Computed values

r²SCAN with HSE06 band edges run on YOF (P2_1/c, No. 14), Zr_Y finished: emission bandwidth at 300 K for hole capture by a center of charge 0 = 0.70 eV
r²SCAN with HSE06 band edges run on B-Ta2O5 (C2/c), Zr on Ta's site finished: PL band width W(300 K) for electron capture by the 0 state = 0.68 eV
r²SCAN with HSE06 band edges run on cubic Sc2O3 (Ia-3), interstitial Fe (remark: further charges may be stable) finished: PL band width W(300 K) for electron capture by the +3 state = 0.59 eV
r²SCAN+rVV10 with HSE06 band edges run on GaAgTeSe (Cc, No. 9), V_Te finished: emission bandwidth at 300 K for hole capture by a center of charge -1 = 0.24 eV
r²SCAN with HSE06 band edges run on CuLaSe2 (P2_1/c, No. 14), Mn_Cu (remark: further charges may be stable) finished: emission bandwidth at 300 K for hole capture by a center of charge 0 = 0.24 eV
r²SCAN+rVV10 with HSE06 band edges run on K2GeSe3 (P-1), Br on Se's site, site 2i at 0.37 0.81 0.92 finished: emission bandwidth at 300 K for hole capture by a center of charge 0 = 0.51 eV
r²SCAN with HSE06 band edges run on ZrSi2O6 (C2/c), interstitial Zr finished: emission bandwidth at 300 K for hole capture by a center of charge +2 = 0.66 eV
r²SCAN with HSE06 band edges run on ordered AlAs0.5P0.5 (P-4m2, No. 115), P_Al finished: PL band width W(300 K) for electron capture by the +2 state = 0.28 eV
r²SCAN with HSE06 band edges run on ordered In1.5Ga0.5O3 (R-3, No. 148), N_O, 18f (0.02, 0.2, 0.4) (remark: further charges may be stable) finished: emission bandwidth at 300 K for hole capture by a center of charge -1 = 0.53 eV
r²SCAN+rVV10 with HSE06 band edges run on Bi2BaO4 (C2/m, No. 12), V_O, Wyckoff position 4i (0.34, 0, 0.58) finished: emission bandwidth at 300 K for hole capture by a center of charge 0 = 0.44 eV
r²SCAN with HSE06 band edges run on cubic ZnO2, F_O (remark: further charges may be stable) finished: PL band width W(300 K) for electron capture by the 0 state = 0.59 eV
r²SCAN with HSE06 band edges run on ordered Mg0.75Zn0.25S (P-43m, No. 215), V_Mg (remark: further charges may be stable) finished: PL band width W(300 K) for electron capture by the -1 state = 0.44 eV
r²SCAN with HSE06 band edges run on scheelite-type KTcO4 (I41/a), Ba on K's site (remark: further charges may be stable; Its formation energy is below zero at every Fermi level, so either the crystal takes up this defect in bulk, or a competing phase that would limit it isn't listed) finished: emission bandwidth at 300 K for hole capture by a center of charge 0 = 0.65 eV
r²SCAN with HSE06 band edges run on BiGaPt2Zr2 (I-42d, No. 122), V_Bi (remark: further charges may be stable) finished: emission bandwidth at 300 K for hole capture by a center of charge -1 = 0.17 eV
r²SCAN with HSE06 band edges run on WMgCa2O6 (P2_1/c, No. 14), Nb_W finished: PL band width W(300 K) for electron capture by the 0 state = 0.63 eV
r²SCAN with HSE06 band edges run on pyrite-type CdS2 (Pa-3), Cl on S's site (remark: further charges may be stable) finished: PL band width W(300 K) for electron capture by the 0 state = 0.44 eV
r²SCAN+rVV10 with HSE06 band edges run on SnMgCu2Te4 (I-42m, No. 121), Sn_Mg (remark: further charges may be stable) finished: emission bandwidth at 300 K for hole capture by a center of charge 0 = 0.24 eV
r²SCAN with HSE06 band edges run on Al2CS (I-42d, No. 122), Co_Al finished: emission bandwidth at 300 K for hole capture by a center of charge -1 = 0.36 eV
r²SCAN with HSE06 band edges run on SnHf3O8 (P2, No. 3), N_O, site multiplicity 2, Wyckoff letter e, coordinates 0.23 0.92 0.33 finished: PL band width W(300 K) for electron capture by the 0 state = 0.67 eV
r²SCAN with HSE06 band edges run on CdCsP3O9 (Pnma, No. 62), Li_Cd (remark: further charges may be stable) finished: PL band width W(300 K) for electron capture by the 0 state = 0.92 eV
r²SCAN with HSE06 band edges run on Ag5LaBa2S6 (C2/m, No. 12), F_S, Wyckoff position 4i (0.41, 0, 0.26) finished: PL band width W(300 K) for electron capture by the 0 state = 0.37 eV
r²SCAN with HSE06 band edges run on Cr2GaRbO8 (C2/m, No. 12), V_Rb finished: PL band width W(300 K) for electron capture by the 0 state = 0.62 eV
r²SCAN with HSE06 band edges run on CaGaO4B (Ccc2, No. 37), Si_B finished: emission bandwidth at 300 K for hole capture by a center of charge 0 = 0.93 eV
hybrid DFT (HSE06) run on ordered Hf0.5Ti0.5O2 (P-1, No. 2), V_O, Wyckoff position 2i (0.29, 0.04, 0.38) (remark: further charges may be stable) finished: emission bandwidth at 300 K for hole capture by a center of charge +1 = 0.69 eV